| Formula | Symmetry | System | Theory | Remark | Average v_F [10⁵ m/s] |
|---|---|---|---|---|---|
| tetragonal AgCu2Ir | P4/mmm | - | AM05 | doubtful | 4.567 |
| Nb3Al | P4/mmm | +4.5% shear strain between [110] and [001] | GGA-PBEsol | doubtful | 3.533 |
| cubic Au2GaZr | Fm-3m | - | MS-PBEl | doubtful | 7.789 |
| tetragonal CuGa2Ru | P4/mmm | - | GGA-PBEsol | doubtful | 5.474 |